DFT results

Within r²SCAN, Y6N5 (space group C2/m) is found to have an Y–N nearest-neighbor distance of 2.35 Å.

SnP (space group P$\bar{3}$m1, No. 164) was studied in r²SCAN+rVV10, where its shortest P–P distance equals 2.18 Å and its Sn–P nearest-neighbor distance equals 2.66 Å.